Computed values

Compound; Space group; Functional; Calculated E_gap [eV]
AgCd2GaTe4; I-42m; HSE06+D3; 1.53